Computed values

crystal; space group; system; method; remark; result
La4BBrCl4; C2/m, monoclinic; -; r2SCAN+rVV10; -; interband ε2 averaged over 800–2500 nm 4.3
LiPr2Se3H; Immm, orthorhombic; -; MACE-MPA-0 (machine-learned potential); -; frequency of the lowest Γ-point optical mode (negative values denote imaginary frequencies) -335.7 1/cm
a-Nd0.7Ca0.3O1.35 on a GaN substrate; -; -; r2SCAN meta-GGA; a learned potential made the glass; "gate dielectric density 5.567 g cm⁻³; electronic contribution to the insulator's dielectric constant 3.885"
Al; P31m, trigonal; -; mBEEF; doubtful; near-Fermi-level density of states (DOS, window half-width ≈ 0.4 eV) 0.445 states/eV per atom
Fe2AlMoO6; R3, rhombohedral; -; HSE06 hybrid DFT; -; net magnetization 0.70 Bohr magnetons per atom
pyrochlore Sc2Si2O7; Fd-3m; start: HSE06; GW (G0W0@HSE06); -; computed Eg 7.22 eV
RbCsSc2S4; P-6m2, hexagonal; -; TM; -; atomic volume 24.7 Å³/atom
Nb6As5P; P-62m; -; DFT (PBEsol); -; atomic volume 16.9 Å³/atom
LaRhAs; I41md, tetragonal; -; HSE06 hybrid DFT; -; frequency of the lowest Γ-point optical mode (negative values denote imaginary frequencies) 67.20 1/cm
MoPd6In; P4/mmm, tetragonal; -; r2SCAN meta-GGA; -; "average Bader volume of Mo 13.6 Å3; average Bader volume of Pd 15.8 Å3; average Bader volume of In 14.8 Å3"
IrPd2Pt9; P4/mmm, tetragonal; -; r2SCAN meta-GGA; -; "iridium 5d density of states at the Fermi energy per eV per iridium atom 2.35; palladium 4d density of states at the Fermi energy per eV per palladium atom 1.41; platinum 5d density of states at the Fermi energy per eV per platinum atom 1.68"
B5PAsSb3; R3m; -1.5% biaxial strain in the (10-10) plane; DFT (PBEsol); -; frequency of the lowest Γ-point optical mode (negative values denote imaginary frequencies) 69.46 1/cm